Computed values

PET-OMat-S (machine-learned potential) predicts that rhombohedral B5P2NSb2 [R3m] (remark: without LO-TO splitting) has a highest zone-center phonon frequency of 915 cm-1.
PET-OMat-S (machine-learned potential) gives Pt3Ni5 [P4/mmm] (remark: without LO-TO splitting) a highest zone-center phonon frequency of 253 cm-1.
SevenNet-l3i5 (machine-learned potential) predicts that MoPdNi2Ge2 [P4mm] (-1.5% uniaxial strain along [001]) (remark: without LO-TO splitting) has a highest zone-center phonon frequency of 283 cm-1.
SevenNet-0 (machine-learned potential) gives Co2NiAl3 [P3m1] (remark: without LO-TO splitting) a highest zone-center phonon frequency of 342 cm-1.
PBEsol gives rhombohedral Sr2Au3Pb [R-3m] (remark: without LO-TO splitting) a highest zone-center phonon frequency of 146 cm-1.
PBEsol+D3(BJ) gives tetragonal CsMg4As3 [P4/mmm] (remark: without LO-TO splitting) a highest zone-center phonon frequency of 320 cm-1.
r2SCAN+D3(BJ) predicts that trigonal Hf2SnS3Se3 [P3m1] (-3% biaxial strain in the (0001) plane) (remark: without LO-TO splitting) has a highest zone-center phonon frequency of 372 cm-1.
PBEsol gives monoclinic RbZnInAs2 [C2/m] (remark: without LO-TO splitting) a highest zone-center phonon frequency of 223 cm-1.
r2SCAN+rVV10 gives PdGeTe4 [P2/m] (remark: without LO-TO splitting) a highest zone-center phonon frequency of 190 cm-1.
r²SCAN gives tetragonal La2MoO6 [I-42m] (remark: without LO-TO splitting) a highest zone-center phonon frequency of 954 cm-1.
PBEsol predicts that rhombohedral In3GaAlN5 [R3m] (-1.5% biaxial strain in the (10-10) plane) (remark: without LO-TO splitting) has a highest zone-center phonon frequency of 779 cm-1.
MACE-MPA-0 (machine-learned potential) gives orthorhombic ordered NiSn0.25Si0.75 [Cmm2] (remark: doubtful: it relaxed to a cell whose proportions differ from the given one's by over 8%; without LO-TO splitting) a highest zone-center phonon frequency of 311 cm-1.